formula	space group	method	unit cell volume (28 atoms) [Å³]
orthorhombic SnSr2S4	Ama2	r²SCAN	765.2